Computed values

We ran r2SCAN with spin-orbit coupling on tetragonal SrBiS2F (P4/nmm) and found that its r2SCAN+SOC band gap is 0.52 eV.